According to r²SCAN+U, Cs2Pu2O7 (C2/m) has a volume of 19 A^3/atom.